Computed values

HSE06 gives cubic Ca₃Al₂Si₃O₁₂ (space group Ia3̄d, cubic) a unit cell volume (160 atoms) of 1664 Å³.

r2SCAN gives Pd5Cd (space group C2/m) a unit cell volume of 373.9 Å³, a number of atoms in the cell of 24 and a volume per atom of 15.58 Å³.

r2SCAN predicts that orthorhombic Ca₂PtAu intermetallic (space group Amm2, orthorhombic) has a unit cell volume (Z = 2) of 191.1 Å³.

PET-MAD-S 1.6 (machine-learned potential) predicts that cubic K₂NiF₆ (potassium nickel fluoride) (space group Fm3̄m, cubic) has a unit cell volume of 523.5 Å³, a number of atoms in the cell of 36 and a volume per atom of 14.54 Å³.

PBE+D3 gives rhombohedral CaCdC₂O₆ (space group R3̄, rhombohedral) a unit cell volume (hexagonal axes) of 362.8 Å³, a number of formula units Z of 3 and a volume per atom of 12.09 Å³.

PBEsol predicts that hexagonal Sc₃SnO₂ (scandium tin oxide) (space group P6₃/mmc, hexagonal) has a unit cell volume of 172.1 Å³ and a number of atoms in the cell of 12.

r2SCAN+rVV10 gives InGaSe2 (space group Pm) a unit cell volume of 215.0 Å³ and a number of formula units Z of 2.

r2SCAN gives trigonal InAlF₆ (indium aluminum fluoride) (space group P3̄1c, trigonal) a unit cell volume (16 atoms) of 192.2 Å³.

PBEsol predicts that Zn2OSe (space group P4/nmm) has a unit cell volume of 116.6 Å³ and a number of atoms in the cell of 8.

BLYP predicts that tetragonal Sc₃CoNi₂ intermetallic (space group P4/mmm, tetragonal) has a unit cell volume of 97.40 Å³ and a number of atoms in the cell of 6.

WC predicts that orthorhombic Ba₃Ti₂PbO₉ (barium titanium lead oxide) (space group Cmmm, orthorhombic) has a unit cell volume of 409.7 Å³, a number of atoms in the cell of 30 and a volume per atom of 13.66 Å³.

PBEsol gives tetragonal Pd₄Pt₅ intermetallic (space group I4/mmm, tetragonal) a unit cell volume (18 atoms) of 266.0 Å³.

r2SCAN gives TlBiO4 (space group Cmmm) (remark: doubtful: the cells may differ in a second way, such as a distortion that only some of them made, so their differences needn't come from the stated change) a unit cell volume of 171.5 Å³, a number of formula units Z of 2 and a volume per atom of 14.30 Å³.

r2SCANh gives γ-Bi₂MoO₆ a unit cell volume (36 atoms) of 500.0 Å³.

r2SCANh gives orthorhombic LuBO₃ (space group Cmc2₁, orthorhombic) a unit cell volume of 198.4 Å³ and a number of atoms in the cell of 20.

r2SCAN gives Pb2SnNbO6 (space group R3m) a unit cell volume (hexagonal axes) of 423.2 Å³ and a number of atoms in the cell of 30.

PBE+D3 gives cubic Cr₂₃C₆ (chromium carbide) (space group Fm3̄m, cubic) a unit cell volume of 1144 Å³ and a number of atoms in the cell of 116.

PBEsol gives orthorhombic SrCl₂ (strontium chloride) (space group Pnnm, orthorhombic) a unit cell volume of 195.4 Å³, a number of atoms in the cell of 6 and a volume per atom of 32.56 Å³.

HSE06 predicts that LaTh2GeSi4 (space group Amm2) has a unit cell volume (16 atoms) of 359.5 Å³.

PET-OMat-S (machine-learned potential) predicts that Al4PAs2Sb (space group R3m) has a unit cell volume (hexagonal axes) of 585.0 Å³, a number of formula units Z of 3 and a volume per atom of 24.37 Å³.

PBEsol predicts that Sc3Rh4Al (space group P4/mmm) has a unit cell volume (Z = 1) of 122.8 Å³.

r2SCAN gives monoclinic Li₂IrO₄ (lithium iridium oxide) (space group P2/c, monoclinic) a unit cell volume of 149.5 Å³, a number of atoms in the cell of 14 and a volume per atom of 10.68 Å³.

r2SCAN predicts that rhombohedral Y₄Ge₂SeS (space group R3m, rhombohedral) has a unit cell volume (hexagonal axes) of 1196 Å³ and a number of formula units Z of 6.

PW91 predicts that tetragonal Lu₂PdGa₈ intermetallic (space group P4/mmm, tetragonal) has a unit cell volume of 204.0 Å³, a number of formula units Z of 1 and a volume per atom of 18.54 Å³.